Simulation summary

Task: estimate the PET-OMAD-S (machine-learned potential) result for HfAgGa₂ (space group No. 123).
Answer: volume of the unit cell 67.41 Å³, number of atoms in the cell 4 and volume per atom 16.85 Å³

Task: estimate the r2SCAN result for Ca₂Ir₂ZnAl (space group No. 72).
Answer: volume of the unit cell 479.3 Å³ and number of atoms in the cell 24